Simulation summary

Within r2SCAN+SOC, C30H22N6 [P-1] is found to have a spin splitting ΔE_VB of 0.00 meV, a valence-band spin-splitting strength α_v of 0.00 eV Å, a spin-splitting energy ΔE (CB) of 0.00 meV and a k-linear conduction-band spin-splitting coefficient of 0.00 eV Å. Within DFT-r2SCAN, IrNi4Y2As3 [P-4m2] is found to have a bare Drude plasma energy of 3.36 eV, a lowest bare plasma energy over all polarisations of 1.40 eV, a lowest plasmon energy ħω_pl of 17.15 eV, a plasmonic figure of merit −ε′/ε″ at 633 nm of 0.02, an opaque-surface solar absorptance α_sol of 43 % and a visible light transmittance of a 10 nm film of 29 %. Within r2SCAN+U, FeCo3Cs2F12 [R-3m] is found to have a magnitude of the Co quadrupole coupling constant of 113 MHz, a highest nuclear quadrupole resonance frequency of cobalt of 22.8 MHz, an iron electric field gradient (V_zz) of 0.67 ×10²¹ V/m² and an EFG asymmetry (Fe) of 0.00. MnSrN2 [P21/c] was studied in DFT-r2SCAN, where its energy separation to the next valence band of the same spin equals 0.00 eV. Co3FeZr2 [R-3m] was studied in DFT-r2SCAN, where its average energy of a set of vacancies equals 1.90 eV. Within HSE06+SOC, mobile holes (h⁺) in GaInZnTeSe3 [P1] is found to have a highest power factor normalised by the relaxation time at 300 K with a Seebeck coefficient of magnitude no less than 100 microvolts per K of 5.1 ×10¹⁰ W/(m K² s). Sn3PdLa2 [Pmm2] was studied in DFT-r2SCAN, where its Drude plasma frequency equals 2.44 eV, its root mean square (RMS) electron velocity on the Fermi surface equals 4.46 ×10⁵ m/s, its ρ·λ equals 39.0 ×10⁻¹⁶ Ω m², its minimum plasma frequency equals 2.15 eV, its largest principal value of ω_p equals 2.66 eV and its product of bulk resistivity and mean free path (ρ_0λ) along the optimal axis equals 33.9 ×10⁻¹⁶ Ω m². Eu2ScMoO6 [P21/c] was studied in r2SCAN+U, where its magnitude of the Mo quadrupole coupling constant equals 5.48 MHz and its highest nuclear quadrupole resonance frequency of molybdenum equals 1.64 MHz.